DFT results

* Pt in place of Ti at the interface of Ti5Si3(0001) on Si(111), 1.95×10¹⁴ per cm²: HSE06 (remark: another sort of site lies lower; the contact is strongly strained; a lone dopant may differ; an idealized interface; the same calculation in r2SCAN failed its lab check) energy difference ΔE for Ti-site substitution in the first Ti₅Si₃ atomic layer, measured from the main interface site 0.00 eV, energy difference ΔE (Ti site in the bulk-like region of Ti₅Si₃ minus main interfacial site) 1.19 eV
* As substituting for Ge at the interface between GeO₂ and the Ge(001) substrate, impurity sheet density 1.55×10¹⁴ cm⁻²: r2SCAN (remark: a nearly equal site gives another shift; energies inside the oxide are probably several eV too high; an idealized interface; this method failed its lab check) relative energy E_rel on an interior Ge lattice site (main interface site taken as zero) 0.07 eV, substitutional dopant energy in the sixth germanium atomic layer from the interface, referenced to the primary interface site 0.10 eV, E(Ge site, 3rd atomic layer of Ge) − E(main interface site) 0.13 eV, energy change on moving the impurity from the main interface site to a substitutional site in the second atomic layer of Ge 0.00 eV, energy difference ΔE for Ge-site substitution in the first Ge atomic layer, measured from the main interface site 1.05 eV, energy difference ΔE (Ge site in the bulk-like region of GeO₂ minus main interfacial site) 2.22 eV
* interfacial selenium impurity on silicon lattice sites, PtSi(110) on Si(111), impurity sheet density 1.3×10¹⁴ cm⁻²: r2SCAN (remark: an idealized interface; this method failed its lab check) relative energy E_rel on an interior Si lattice site (main interface site taken as zero) 1.95 eV, substitutional dopant energy in the sixth silicon atomic layer from the interface, referenced to the primary interface site 1.89 eV, E(Si site, 3rd atomic layer of Si) − E(main interface site) 1.28 eV, energy change on moving the impurity from the main interface site to a substitutional site in the second atomic layer of Si 0.79 eV, energy difference ΔE for Si-site substitution in the first Si atomic layer, measured from the main interface site 0.81 eV, energy of an interstitial at the interface relative to the main interface site 0.05 eV
* Te_Si substitutional defect at the Si(001)-SiO₂ interface, abrupt-interface model, impurity sheet density 1.69×10¹⁴ cm⁻²: r2SCAN (remark: another sort of site lies lower; energies inside the oxide are probably several eV too high; a lone dopant may differ; an idealized interface; this method failed its lab check) energy difference ΔE (Si site in the bulk-like region of SiO₂ minus main interfacial site) 5.24 eV, energy difference ΔE (O site in the bulk-like region of SiO₂ minus main interfacial site) -0.73 eV
* substitutional O on the As site at the In₀.₂₅Ga₀.₇₅As/GaAs(001) interface, impurity sheet density 1.56×10¹⁴ cm⁻²: HSE06 energy difference ΔE (As site in the bulk-like region of GaAs minus main interfacial site) 0.28 eV, energy difference ΔE for As-site substitution in the first In₀.₂₅Ga₀.₇₅As atomic layer, measured from the main interface site 0.00 eV, energy difference ΔE (As site in the bulk-like region of In₀.₂₅Ga₀.₇₅As minus main interfacial site) -0.04 eV
* Sb in place of Ge or Si at the interface of Ge on Si(110), 1.59×10¹⁴ per cm²: r2SCAN relative energy E_rel on an interior Si lattice site (main interface site taken as zero) -0.03 eV, relative energy when substituting for Si in the 5th Si atomic layer (main interface site = 0) -0.02 eV, E(Si site, 3rd atomic layer of Si) − E(main interface site) 0.00 eV, energy change on moving the impurity from the main interface site to a substitutional site in the second atomic layer of Si 0.03 eV, energy difference ΔE for Si-site substitution in the first Si atomic layer, measured from the main interface site 0.05 eV, energy difference ΔE for Ge-site substitution in the first Ge atomic layer, measured from the main interface site 0.02 eV
* interfacial nitrogen impurity on silicon lattice sites, MoSi₂(110) on Si(001), impurity sheet density 1.12×10¹⁴ cm⁻²: HSE06 (remark: another sort of site lies lower; an idealized interface; the same calculation in r2SCAN failed its lab check) E(Si site, 3rd atomic layer of Si) − E(main interface site) 0.34 eV, energy of an interstitial at the interface relative to the main interface site -0.51 eV, energy difference ΔE for Si-site substitution in the first MoSi₂ atomic layer, measured from the main interface site 0.00 eV, energy difference ΔE (Si site in the bulk-like region of MoSi₂ minus main interfacial site) 3.85 eV
* nitrogen replacing silicon at the interface between CoSi₂(110) and Si(110), impurity sheet density 1.59×10¹⁴ cm⁻²: r2SCAN (remark: another sort of site lies lower; the contact is strongly strained; a lone dopant may differ; an idealized interface; this method failed its lab check) relative energy E_rel on an interior Si lattice site (main interface site taken as zero) 0.91 eV, interstitial energy in the silicon interior with respect to the main interface site 0.64 eV, relative energy when substituting for Si in the 5th Si atomic layer (main interface site = 0) 0.89 eV, E(Si site, 3rd atomic layer of Si) − E(main interface site) 0.81 eV, energy change on moving the impurity from the main interface site to a substitutional site in the second atomic layer of Si 0.65 eV, energy difference ΔE for Si-site substitution in the first Si atomic layer, measured from the main interface site 0.00 eV